With DFT-HSE06, we obtain for monoclinic Ca<sub>2</sub>LuWO<sub>6</sub> (space group C2/m) a unit cell volume of 257.0 Å³ and a number of formula units Z of 2.
With DFT-r2SCAN, we obtain for rhombohedral GaAl<sub>3</sub>PSb<sub>3</sub> (space group R3m) a unit-cell volume (hexagonal axes) of 652.8 Å³, a number of formula units Z of 3 and a volume per atom of 27.20 Å³.
Calculations on tetragonal Ba<sub>2</sub>TaO<sub>4</sub> (space group I4/mmm) with DFT-r2SCAN yield a cell volume V (Z = 2) of 224.1 Å³.
Calculations on trigonal HfTaNbC<sub>3</sub> (space group P3m1) with MACE-MPA-0 (machine-learned potential) yield a volume of the conventional unit cell (Z = 1) of 69.82 Å³.
With DFT-PBEsol, we obtain for monoclinic PdAuSn<sub>8</sub> (space group P2/c) a volume of the conventional unit cell of 484.1 Å³, a number of atoms in the cell of 20 and a volume per atom of 24.21 Å³.
With MEAM (force field), we obtain for rhombohedral Co<sub>7</sub>Pt<sub>6</sub> (space group R-3m) a volume of the unit cell (hexagonal axes) of 488.0 Å³ and a number of atoms in the cell of 39.
Calculations on Ir2ZnAl (space group Fm-3m) with PET-OMat-S (machine-learned potential) yield a volume of the unit cell of 221.2 Å³ and a number of atoms in the cell of 16.
Calculations on orthorhombic iron diboride (space group Pmmn) with DFT-r2SCAN yield a volume of the conventional unit cell of 45.54 Å³ and a number of atoms in the cell of 6.
With TM, we obtain for rhombohedral B<sub>3</sub>AlAsSb<sub>3</sub> (space group R3m) a cell volume (hexagonal axes, 24 atoms) of 454.0 Å³.
Calculations on CuSbF4 (space group Cmmm) with DFT-PBEsol yield a unit cell volume of 176.9 Å³ and a number of atoms in the cell of 12.
Calculations on tetragonal LaOsSi (space group P4/nmm) with DFT-r2SCAN yield a unit-cell volume (6 atoms) of 130.7 Å³.
Calculations on orthorhombic LiCoN (space group Pnma) with DFT-r2SCAN yield a volume of the conventional unit cell (12 atoms) of 110.0 Å³.
Calculations on PtS (space group P42/mmc) with DFT (LDA) yield a cell volume V (4 atoms) of 71.48 Å³.
With DFT-r2SCAN, we obtain for tetragonal V<sub>2</sub>NiCu (space group P4<sub>2</sub>/mmc) a conventional cell volume of 96.00 Å³ and a number of formula units Z of 2.
Calculations on rhombohedral lithium aluminum disulfide (space group R-3m) with DFT-HSE06 yield a cell volume V (hexagonal axes) of 232.0 Å³ and a number of formula units Z of 3.
Calculations on Ga3N2As (space group P63mc) with DFT-PBEsol yield a volume of the unit cell (Z = 2) of 175.7 Å³.
Calculations on triclinic Ba<sub>4</sub>Li<sub>3</sub>AgHf<sub>2</sub>S<sub>10</sub> (space group P1) with DFT-PBEsol yield a conventional cell volume (20 atoms) of 455.0 Å³.
With r2SCAN+D4, we obtain for MgCu2-type CaAl<sub>2</sub> a conventional cell volume (Z = 8) of 504.0 Å³ and a volume per atom of 21.00 Å³.
Calculations on rhombohedral Mg<sub>3</sub>ZnSi<sub>4</sub>N<sub>8</sub> (space group R-3m) with DFT-PBE yield a cell volume (hexagonal axes) of 415.6 Å³ and a number of formula units Z of 3.
With DFT-r2SCAN, we obtain for orthorhombic Li<sub>2</sub>MnFeAs<sub>2</sub>O<sub>8</sub> (space group Pmc2<sub>1</sub>) (remark: not the ground state) a unit cell volume (28 atoms) of 317.0 Å³.
Calculations on ramsdellite titanium(IV) oxide (space group Pnma) with DFT (LDA) yield a cell volume V (Z = 4) of 130.4 Å³.
Calculations on cubic LiMn<sub>4</sub>Fe<sub>3</sub>O<sub>12</sub> (space group Im-3) with PBE+U yield a volume of the conventional unit cell of 408.0 Å³ and a number of atoms in the cell of 40.
With r2SCAN+U, we obtain for Ni3TeO6 (space group Ia-3) a unit cell volume of 861.6 Å³ and a number of formula units Z of 8.
Calculations on CdIn2Te2Se2 (space group C2) with DFT (LDA) yield a volume of the conventional unit cell (Z = 2) of 429.8 Å³.